Calculated properties

InGaSSe [R3m] was studied in rVV10, where its unit cell volume (hexagonal axes) equals 631.9 Å³, its number of formula units Z equals 6 and its volume per atom equals 26.33 Å³.
CdPbS2 [Cm, No. 8] was studied in PET-OMAD-S (machine-learned potential), where its unit cell volume equals 541.7 Å³ and its number of atoms in the cell equals 24.
Within MACE-MPA-0 (machine-learned potential), SnCSiO6 [P2, No. 3] is found to have a unit cell volume of 121.7 Å³ and a number of atoms in the cell of 9.
Within GAM, BiAuBa2 [Fm-3m, No. 225] is found to have a unit cell volume (16 atoms) of 638.2 Å³.